First-principles data

- CoRh2Ir (I-4m2): AM05 magnetic moment 2.19 μB/formula unit
- RbZnAlP2 (P6_3mc): r²SCAN magnetic moment 0.00 μB per formula unit
- Sr29La2O32 (I4/mmm): r²SCAN magnetic moment 0.00 μB per formula unit
- TlCuO (P21/m): r²SCAN total spin moment per formula unit 0.00 μB
- MnPd2Al4 (R-3m): DFT-LDA (remark: other calculations of this phase find no net moment) total magnetic moment 1.66 μB per formula unit
- YAcPdSe3 (Cmcm): r²SCAN total magnetic moment 0.00 μB/formula unit
- CoPd7Si2 (I4/mmm): DFT-LDA (remark: another spin order may be lower) total spin moment 2.49 μB per formula unit
- SiTeS4 (P2_1/c): r2SCAN+rVV10 total magnetic moment per formula unit 0.00 μB
- MgAl2Te4 (Aem2): r2SCAN+rVV10 total spin moment per formula unit 0.00 μB
- Nb3Os (P4/mmm): r²SCAN magnetic moment 0.00 μB/formula unit
- Ge3Se2I2 (R-3m): r2SCAN+rVV10 net magnetic moment per formula unit 0.00 μB
- NaCuZn2F7 (C2/c): r2SCAN+U+rVV10 (remark: the magnetic order is undecided) total spin moment 0.00 μB per formula unit
- Ti5Nb5Ge6 (P-6): r²SCAN (remark: the magnetic order is undecided) total magnetic moment 0.00 μB per formula unit
- CsRbO (R3m): r2SCAN+rVV10 total magnetic moment per formula unit 0.00 μB
- Sc2TiNi4Si4 (Immm): r²SCAN net moment 0.00 μB/formula unit
- Ni2ZnGe (Fm-3m): r²SCAN total spin moment 0.00 μB/formula unit